First-principles data

According to DFT (r2SCAN), In3Y2La (P4/mmm) has a cell volume V (Z = 1) of 167.5 Å³ and a volume per atom of 27.92 Å³.